DFT results

EuH2 (Pnma) was studied in r2SCAN, where its total spin moment per formula unit equals 7.00 μB.